CaCoTeO5 [C2/c] by r2SCAN+U and HSE06 => highest polar longitudinal frequency 796 cm-1
KSrAsO4·8H2O [I41md] by r²SCAN => highest polar longitudinal frequency 3547 cm-1